crystal & space group & method & result \\
\hline
hexagonal Y2La2Si3 & P-6m2 & PET-OMAD-S (machine-learned potential) & unit cell volume 213.5 Å³; number of atoms in the cell 7 \\
monoclinic CrMnCa2O6 & P21/c & r2SCAN+U & unit cell volume 207.8 Å³; number of formula units Z 2; volume per atom 10.39 Å³ \\